Computed values

r2SCAN predicts that K3 O8 P2 Tm1 (P2₁/m) (300 K) has a cubic forces at classical thermal displacements percent of harmonic of 14 and a tunnelling percent of conductivity of 24.

r2SCAN gives As1 Cl2 N1 Zn4 (I-4) a distance to the next valence band of 0.00 eV.

r²SCAN+rVV10 predicts that AlS (C2/m) has a theoretical least direct gap of 3.11 eV.

r²SCAN shifted to the HSE06 gap predicts that Ca4 O20 Si4 Sn1 Ti3 (P-1) has an onset of direct absorption at 1 per μm of 5.09 eV, a theoretical onset above band gap of 0.14 eV, an onset of direct absorption at 10 per μm of 5.27 eV, a direct absorption at 589 nm of 0.00 per μm and an efficiency of an ideal solar cell 0.5 μm thick by direct absorption of 0.0 %.

r2SCAN gives Ir2 Y2 Zn15 (R-3m) a reflectance (450 nm) of 55 %, a reflectance (550 nm) of 61 %, a reflectance (633 nm) of 65 % and a reflectance (650 nm) of 66 %.

r2SCAN gives Mn1 N2 Na2 (Ibam) an electrons per atom (filled shells, Mn 3d) of 5.3, a band centre from the valence band top (filled shells, Mn 3d) of -3.16 eV, an electrons per atom (filled shells, N 2p) of 4.3 and a band centre from the valence band top (filled shells, N 2p) of -3.70 eV.

r2SCAN gives Fe1 Nb2 (I4/mcm) a net moment of 0.00 μB per atom.

r²SCAN+rVV10 gives AsI₃ (arsenic triiodide) (P-31m) an electron mass (in the ab plane) of 0.69 m_e and an electron mass (along c) of 0.99 m_e.

r2SCAN predicts that Al1 Hf1 Zn1 (P6₃/mmc) has a mean Bader basin volume (Hf) of 16.1 Å³, a mean Bader basin volume (Zn) of 20.5 Å³ and a mean Bader basin volume (Al) of 14.1 Å³.

r²SCAN+rVV10 gives Cs1 Gd1 Hg1 Se3 (Cmcm) a hole mass (along a) of 0.33 m_e, a hole mass (along c) of 1.6 m_e and a hole mass (along b) of 4.1 m_e.

r2SCAN gives Ir3 Mg1 Sn4 Sr2 (P-4m2) an energy of formation of -0.48 eV per atom.

r2SCAN predicts that a (10-10)-oriented Cu1 In1 Sc1 surface (P-62m) (d_slab = 12.7 Å) has a surface energy of 1.55 J/m².

PBEsol gives Ag3 Cd1 In2 Pd3 Pt3 (Cmm2) a lowest optical phonon at the zone centre (negative if imaginary) of 68.17 cm⁻¹.

r²SCAN+rVV10 gives Ca1 Cl9 Rb3 Sr2 (P-3m1) a nearest neighbours (Ca–Cl) of 2.67 Å, a nearest neighbours (Sr–Cl) of 2.79 Å and a nearest neighbours (Rb–Cl) of 3.83 Å.

r²SCAN+rVV10 predicts that Ba1 Br6 La1 Li1 (P-31c) has a quadrupole coupling size (Ba) of 0.438 MHz, a highest NQR line (Ba) of 0.219 MHz, a field gradient Vzz (La) of 1.71 ×10²¹ V/m², a field gradient's asymmetry (La) of 0.00, a quadrupole coupling size (La) of 8.51 MHz and a highest NQR line (La) of 1.82 MHz.

r2SCAN predicts that Co1 Cr1 V2 (P4/mmm) has a density of 7.30 g/cm³.